Computed values

titanium tin oxide (Ti₃SnO) [#221] by r²SCAN → modulus of the Ti atomic spin moment with SO coupling 0.66 μB, net spin magnetisation including spin-orbit coupling 3.42 μB per formula unit
cerium platinum germanide (CePt₂Ge₂) [#129] by r²SCAN → modulus of the Ce atomic spin moment with SO coupling 0.92 μB
Gd₃Au₃Bi₄ intermetallic [#220] by r²SCAN+rVV10 → modulus of the Gd atomic spin moment with SO coupling 7.06 μB
potassium neptunium zirconium sulfide (K₃NpZr₂S₆) [#12] by r²SCAN → modulus of the Np atomic spin moment with SO coupling 3.36 μB, modulus of the Zr atomic spin moment with SO coupling 0.31 μB
CrAu₆Ga intermetallic [#69] by r²SCAN → modulus of the Cr atomic spin moment with SO coupling 3.64 μB
potassium sodium neptunium bromide (KNaNpBr₆) [#163] by r²SCAN+U → modulus of the Np atomic spin moment with SO coupling 2.84 μB, net spin magnetisation including spin-orbit coupling 2.88 μB per formula unit
lead magnesium iridium oxide (Pb₂MgIrO₆) [#14] by r²SCAN → modulus of the Ir atomic spin moment with SO coupling 0.84 μB, modulus of the O atomic spin moment with SO coupling 0.13 μB
KBaGdWO₆ [#216] by r²SCAN → modulus of the Gd atomic spin moment with SO coupling 6.81 μB, net spin magnetisation including spin-orbit coupling 6.97 μB per formula unit